DFT results

With r²SCAN+D3(BJ), we obtain for ZnAl$_2$GeO$_6$ [P-3m1, #164] a conventional cell volume of 104.6 Å³, a number of atoms in the cell of 10 and a volume per atom of 10.46 Å³.
Calculations on CaAu$_2$InS$_4$ [I-42m, #121] with vdW-DF-cx yield a conventional cell volume of 345.0 Å³, a number of formula units Z of 2 and a volume per atom of 21.56 Å³.
With DFT (r2SCAN), we obtain for Cs3MoO3Br3 [R3] a conventional cell volume (hexagonal axes, 30 atoms) of 926.9 Å³.
Calculations on cubic germanium telluride with DFT (PBEsol) yield a conventional cell volume (Z = 4) of 205.3 Å³.